Calculated properties

With DD-RSH-CAM, we obtain for a native aluminum interstitial in CaFe2O4-type magnesium aluminum oxide (remark: further charges may be stable) a transition level above valence band (+3/+2) of 5.97 eV, a transition level below conduction band (+3/+2) of 3.11 eV, a transition level above valence band (+2/+1) of 6.95 eV, a transition level below conduction band (+2/+1) of 2.12 eV, a transition level above valence band (+1/0) of 9.05 eV and a transition level below conduction band (+1/0) of 0.03 eV.
With r2SCAN+rVV10, we obtain for amorphous Al0.56Si0.44O1.067N0.436 (remark: a learned potential made the glass) a mean Born charge (Al) of 2.77 e, a mean Born charge (N) of -2.17 e, a mean Born charge (O) of -1.87 e and a mean Born charge (Si) of 3.16 e.
With HSE06 + spin-orbit coupling, we obtain for valence-band holes in orthorhombic perovskite sodium zinc fluoride a highest power factor over relaxation time (300 K) of 36 ×10¹⁰ W/(m K² s), a highest power factor over relaxation time (600 K) of 64 ×10¹⁰ W/(m K² s) and a highest power factor over relaxation time (900 K) of 80 ×10¹⁰ W/(m K² s).
Calculations on Pd4Pt5Ag2 [C2/m] with r2SCAN meta-GGA yield a nearest neighbours (Pd–Pd) of 2.68 Å, a nearest neighbours (Pd–Pt) of 2.71 Å, a nearest neighbours (Pt–Pt) of 2.71 Å and a nearest neighbours (Ag–Ag) of 2.73 Å.
Calculations on HgRuBr2F4 [C2/m] with r2SCAN+rVV10 shifted to the HSE06 gap yield a refractive index at long wavelengths of 2.09, an electronic permittivity of 4.38, a refractive index at 589 nm of 2.20, a birefringence at long wavelengths of 0.434, a birefringence at 589 nm of 0.531 and an onset of direct absorption at 1 per μm of 2.40 eV.
With r2SCAN meta-GGA, we obtain for Zr4NS [I4_1md] a plasma frequency of 3.35 eV, a rms Fermi velocity of 3.81 ×10⁵ m/s, a resistivity times mean free path of 17.8 ×10⁻¹⁶ Ω m², a lowest plasma frequency of 2.78 eV, a highest plasma frequency of 4.27 eV and a resistivity times mean free path along best axis of 11.3 ×10⁻¹⁶ Ω m².
Calculations on InAsF6 [R-3] with mBEEF yield a hole mass (harmonic mean over directions) of 4.090 m_e.
Calculations on Cs2InCl5 [P4/mmm] (+0.5% axial strain in the [100] direction) with HSE06+BSE yield a binding energy of the lowest direct exciton of 1.365 eV and a refractive index at 589 nm with excitons of 1.787.
With PET-OMAD-S (machine-learned potential), we obtain for rutile-type iridium dioxide (+1% axial strain in the [100] direction) a lowest optical phonon at the zone centre (negative if imaginary) of 162.4 cm⁻¹.
Calculations on Cs2TbYS4 [P-3m1] with r2SCAN+rVV10 shifted to the HSE06 gap yield a refractive index at long wavelengths of 2.17, an electronic permittivity of 4.72, a refractive index at 589 nm of 2.27, a birefringence at long wavelengths of 0.049, a birefringence at 589 nm of 0.061 and a Abbe number of 16.
Calculations on ZrIrSb [F-43m] with r2SCAN meta-GGA yield a largest shear thickness coupling k2 of 0.4 %, a largest clamped film e31f of 0.29 C/m² and a largest harvesting figure of 0.45 GPa.
Calculations on BaInAlTe4 [P4/nbm] (at 300 K) with r2SCAN+rVV10 yield a lattice thermal conductivity within one 100 nm grain (a) of 1.1 W/(m K), a lattice thermal conductivity within one 100 nm grain (b) of 1.1 W/(m K) and a lattice thermal conductivity within one 100 nm grain (c) of 1.4 W/(m K).